Calculated properties

- Fe2CoPtNi4 (Pmmm): SCAN volume of the unit cell 90.71 Å³, number of formula units Z 1, volume per atom 11.34 Å³
- K6OSe2 (P-3m1): LAK volume of the unit cell 257.6 Å³, number of formula units Z 1
- NdIrSi3 (I4mm, No. 107): r²SCAN volume of the unit cell (Z = 2) 176.9 Å³
- zinc-blende BeS: HSE volume of the unit cell 114.4 Å³, number of atoms in the cell 8, volume per atom 14.30 Å³
- InAlSn3N4 (Pm, No. 6): r2SCAN+rVV10 volume of the unit cell (Z = 8) 1436 Å³
- MgZn2CdS2Se2 (Pm, No. 6): PET-MAD-S 1.6 (machine-learned potential) volume of the unit cell (8 atoms) 186.5 Å³
- Cu2FeBr4 (I-42m): GGA-PBEsol volume of the unit cell (14 atoms) 339.5 Å³, volume per atom 24.25 Å³
- RhGa4 (P-421c, No. 114): r²SCAN volume of the unit cell (Z = 2) 160.7 Å³